DFT results

When La2Pt3Ga4Al (P-4m2) is calculated with DFT (r2SCAN), the cell volume V (10 atoms) is 196.8 Å³ and the volume per atom is 19.68 Å³.
When HfNb2Se6 (P-31m) is calculated with r2SCAN+D3(BJ), the unit cell volume is 205.6 Å³ and the number of formula units Z is 1.
When Pb2HfTiO6 (P4mm, #99) is calculated with PBE+U, the volume of the unit cell is 138.3 Å³, the number of atoms in the cell is 10 and the volume per atom is 13.83 Å³.
When alpha-TeO2 (P41212) is calculated with vdW-DF2, the cell volume V is 198.6 Å³, the number of formula units Z is 4 and the volume per atom is 16.55 Å³.
We ran DFT (r2SCAN) on Ir2B (P63/mmc, #194) and found that its unit-cell volume is 71.04 Å³ and its number of atoms in the cell is 6.
We ran MACE-MPA-0 (machine-learned potential) on Ga4PAs3 (Pmm2, #25) and found that its volume of the unit cell is 183.1 Å³, its number of formula units Z is 1 and its volume per atom is 22.89 Å³.
When GaAl4Sb5O20 (C2/m, #12) is calculated with DFT (r2SCAN), the cell volume V is 618.6 Å³ and the number of formula units Z is 2.
We ran DFT-PBEsol on hexagonal InGaO3 (P63/mmc) and found that its volume of the conventional unit cell is 115.8 Å³, its number of formula units Z is 2 and its volume per atom is 11.58 Å³.
When K2Te (Fm-3m) is calculated with HSE06+D3, the volume of the conventional unit cell (Z = 4) is 505.7 Å³.
We ran DFT (r2SCAN) on In2AlSe4 (I-42m, #121) and found that its volume of the conventional unit cell is 414.3 Å³ and its number of atoms in the cell is 14.
When MgHg2ZnTe2S2 (Fmm2, #42) is calculated with hybrid DFT (HSE06), the volume of the conventional unit cell is 898.6 Å³ and the number of formula units Z is 4.
When rock-salt ScAs (Fm-3m) is calculated with RPBE, the cell volume is 169.2 Å³, the number of atoms in the cell is 8 and the volume per atom is 21.15 Å³.
We ran DFT (r2SCAN) on Sc3AsS2 (Immm, #71) and found that its unit-cell volume is 223.7 Å³ and its number of formula units Z is 2.
We ran AM05 on CsCl-type CsI (Pm-3m) and found that its cell volume V (Z = 1) is 96.35 Å³.
We ran vdW-DF3-opt2 on Ba3Mg2Cu2Bi4 (P-3m1) and found that its unit cell volume is 349.0 Å³, its number of formula units Z is 1 and its volume per atom is 31.73 Å³.
We ran DFT (r2SCAN) on rock-salt LaN (Fm-3m) and found that its unit cell volume (8 atoms) is 148.9 Å³ and its volume per atom is 18.61 Å³.
We ran DFT (r2SCAN) on Mg2RhIrO8 (Cmmm) and found that its volume of the unit cell (24 atoms) is 258.7 Å³.
When Zn2Ge2Bi3As (C2, #5) is calculated with DFT-PBEsol, the volume of the unit cell (16 atoms) is 459.1 Å³.
We ran r2SCAN+rVV10 on Y3InS (Pnma, #62) and found that its unit cell volume (Z = 4) is 519.0 Å³.
We ran DFT (LDA) on ReSSe (R3m) and found that its cell volume (hexagonal axes) is 158.4 Å³ and its number of atoms in the cell is 9.
When Li2Ti4O9 (P-3c1) is calculated with hybrid DFT (HSE06), the unit cell volume (Z = 2) is 299.7 Å³.
When RbGaO (I-4m2, #119) is calculated with DFT (r2SCAN), the unit-cell volume is 590.2 Å³, the number of atoms in the cell is 24 and the volume per atom is 24.59 Å³.
We ran DFT (r2SCAN) on SrGa5 (P6/mmm, #191) and found that its conventional cell volume (Z = 1) is 125.8 Å³ and its volume per atom is 20.96 Å³.
When MnP-type RhSb is calculated with DFT (r2SCAN), the unit cell volume is 149.0 Å³ and the number of formula units Z is 4.